| Formula | Space group | Functional | Result |
|---|---|---|---|
| chalcopyrite CuGaSe2 | I-42d | LDA | conventional cell volume (16 atoms) 335.6 Å³ |
| KMn$_2$Zn$_2$As$_3$ (potassium manganese zinc arsenide) | P4mm | HSE06 | conventional cell volume 183.1 Å³; number of atoms in the cell 8 |